Simulation summary

Crystal & Symmetry & Theory & Remark & Result \\
\hline
trigonal TiB$_4$O$_2$N$_4$ & P3, #143 & r²SCAN & - & unit cell volume (33 atoms) 334.6 Å³ \\
NbTi3Si4 & Pmmm & GGA-PBE & - & unit cell volume 119.9 Å³; number of formula units Z 1 \\
monoclinic Sn$_5$Se$_7$ & C2/m, #12 & r2SCAN+rVV10 & - & unit cell volume 641.5 Å³; number of formula units Z 2 \\
LiBa2AgAs2 & P-6m2 & GGA-PBEsol & - & unit cell volume (Z = 1) 159.7 Å³ \\
beta-LAH & - & GGA-PBEsol & - & unit cell volume (24 atoms) 202.9 Å³; volume per atom 8.454 Å³ \\
Au (gold) & - & vdW-DF3-opt2 & - & unit cell volume (4 atoms) 70.00 Å³ \\
Ba2Ag2FeO2Se2 & I4/mmm & GGA-PBEsol & - & unit cell volume 348.3 Å³; number of atoms in the cell 18; volume per atom 19.35 Å³ \\
orthorhombic MnFePdPt & Pmm2, #25 & GGA-PBEsol & not the ground state & unit cell volume (4 atoms) 55.25 Å³; volume per atom 13.81 Å³ \\
K2PH2 & Cm & r²SCAN & - & unit cell volume 497.8 Å³; number of atoms in the cell 20 \\
Bi8In2RhIrTa4O28 & P1 & HSE06 & - & unit cell volume 617.3 Å³; number of atoms in the cell 44 \\
monoclinic Na$_2$ZrSe$_3$ & C2/m, #12 & MACE-MPA-0+D3(BJ) (machine-learned potential) & - & unit cell volume (Z = 4) 558.4 Å³ \\
rhombohedral KMn$_2$(PO$_4$)$_3$ & R$\bar{3}$c, #167 & r2SCAN+U & - & unit cell volume (hexagonal axes, 108 atoms) 1313 Å³ \\